When tetragonal Ta₈Si₃C (P422) is calculated with DFT-HSE06, the average DOS within approximately ±0.4 eV of the Fermi level is 0.401 states/eV per atom.

When tetragonal Lu₂ZnIn (I4/mmm) is calculated with DFT-r2SCAN, the average DOS within approximately ±0.4 eV of the Fermi level is 0.559 states/eV per atom and the frequency of the highest optical mode at Γ in the computed cell is 165.2 cm-1.

When Mg6IrRh2Cu3 (C2/m) is calculated with r2SCAN+SOC, the average DOS within approximately ±0.4 eV of the Fermi level is 0.321 states/eV per atom.

When trigonal ordered NbTe₀.₂₅S₁.₇₅ (P3m1) (shear strain of +1.12% between the [112̄0] and [0001] directions) is calculated with SCAN+rVV10, the average DOS within approximately ±0.4 eV of the Fermi level is 0.517 states/eV per atom.

When tetragonal NiCo₄ (I4/mmm) is calculated with DFT-PBEsol, the average DOS within approximately ±0.4 eV of the Fermi level is 1.140 states/eV per atom, the spin polarisation of the electronic states near the Fermi level is -61.78 % and the highest spin moment of any atom is 1.620 μB.

We ran MVS on CrPd6In (P4/mmm) and found that its average DOS within approximately ±0.4 eV of the Fermi level is 0.872 states/eV per atom and its highest spin moment of any atom is 3.518 μB.

We ran BEEF-vdW on CoPt2Pd5 (I4/mmm) (spins alternating (110) planes) and found that its average DOS within approximately ±0.4 eV of the Fermi level is 1.510 states/eV per atom and its highest spin moment of any atom is 2.157 μB.

When tetragonal FeCu₁₂In₃ (P4/mmm) (in the unit cell of FePt₁₂In₃) is calculated with DFT-HSE06, the average DOS within approximately ±0.4 eV of the Fermi level is 0.294 states/eV per atom, the spin polarisation of the electronic states near the Fermi level is -7.30 % and the highest spin moment of any atom is 3.212 μB.